We ran r2SCAN shifted to the HSE06 gap on LaY5N6 (space group C2/m) and found that its calculated onset above band gap is 0.20 eV, its onset of direct absorption at 10 per μm is 1.49 eV, its direct absorption at 589 nm is 17 per μm and its efficiency of an ideal solar cell 0.5 μm thick by direct absorption is 26.1 %.